r2SCAN run on G-phase Hf6Co16Si7 finished: shear modulus = 128 GPa, Young's modulus = 319 GPa, Poisson ratio = 0.24, density = 10.2 g/cm³, hydrostatic bulk modulus = 207 GPa, universal anisotropy index = 0.02
LDA run on BaMgAg (space group I4/mmm) finished: density of states within about 0.2 eV of the Fermi level = 0.747 states/eV per atom
r2SCAN+U run on 6H-Ba3NiRu2O9, at 300 K finished: lattice thermal conductivity (a) = 3.9 W/(m K), lattice thermal conductivity (b) = 3.9 W/(m K), lattice thermal conductivity (c) = 3.6 W/(m K)
r2SCAN run on Ca2CuNiN2 (space group Pmmm) finished: shear modulus = 56.3 GPa, Young's modulus = 144 GPa, Poisson ratio = 0.28, density = 4.29 g/cm³, hydrostatic bulk modulus = 104 GPa, universal anisotropy index = 1.4